Computed values

SrGe2Bi (P4/mmm)
functional: DFT-HSE06
cell volume (4 atoms): 102.4 Å³

Nb1 O20 Sb4 V3 (P2)
functional: r2SCAN+rVV10
conventional cell volume (Z = 1): 345.5 Å³

PbSrTi2O6 (lead strontium titanium oxide) (Fm-3m)
functional: SevenNet-0 (machine-learned potential)
unit cell volume (40 atoms): 495.8 Å³

Ba3MgO (barium magnesium oxide) (Pm-3m)
functional: DFT-r2SCAN
unit-cell volume (5 atoms): 175.0 Å³

CuPt-ordered InGaAs2
functional: r2SCAN+rVV10
unit-cell volume (hexagonal axes): 303.5 Å³
number of formula units Z: 3
volume per atom: 25.29 Å³

CaRuO3 (calcium ruthenium oxide) (Imma)
functional: DFT-PBEsol
volume of the conventional unit cell: 224.4 Å³
number of formula units Z: 4
volume per atom: 11.22 Å³

TiTa2C2 (titanium tantalum carbide) (C2/c)
functional: DFT-r2SCAN
unit cell volume (20 atoms): 253.5 Å³

Al6PSb5 (Pmm2)
functional: DFT-r2SCAN
volume of the conventional unit cell: 333.9 Å³
number of formula units Z: 1

B2 YMg (Pm-3m)
functional: DFT-r2SCAN
unit cell volume (2 atoms): 55.42 Å³

Y2AlSi2 (yttrium aluminum silicide) (Immm)
functional: DFT-r2SCAN
unit cell volume: 203.6 Å³
number of atoms in the cell: 10

BiSbSe4 (Cmcm)
functional: DFT-PBEsol
unit cell volume (Z = 4): 774.8 Å³
volume per atom: 32.28 Å³

H1 N1 Th1 (R-3m)
functional: r2SCANh
unit cell volume (hexagonal axes, Z = 6): 273.6 Å³
volume per atom: 15.20 Å³

SrAg5 (P6/mmm)
functional: DFT-PBEsol
volume of the conventional unit cell: 125.0 Å³
number of formula units Z: 1

ordered CaMg2S0.5Se2.5 (P-1)
functional: DFT-PBEsol
unit cell volume: 257.9 Å³
number of atoms in the cell: 12

As2 K5 Mn6 Sb4 (I4/mmm)
functional: DFT-PBE
volume of the unit cell (Z = 2): 909.5 Å³

TaWCo9Cu intermetallic (R3m)
functional: EAM (force field)
unit cell volume (hexagonal axes): 431.6 Å³
number of formula units Z: 3
volume per atom: 11.99 Å³